Within linear response in PBEsol, Be5Ti (P6/mmm, hexagonal) is found to have a λ of 0.34.
NaCoCrF6 (R3) was studied in GGA-PBE, where its ρ_calc equals 3.51 g cm⁻³ and its cohesive energy per atom equals 4.28 eV per atom.
Zr2As2S (P-3m1) was studied in r²SCAN, where its ρ_calc equals 5.008 g cm⁻³, its nearest-neighbor distance averaged over all atoms equals 2.642 Å, its lattice parameter a equals 3.794 Å, its c lattice constant equals 9.690 Å and its average nearest-neighbor distance at the 4-coordinate As site equals 2.902 Å.
GaAlSb2 (P-4m2) (+2.4% biaxial strain in the (001) plane, other dimensions held) was studied in HSE06@PBE, where its calculated E_g^dir equals 0.707 eV.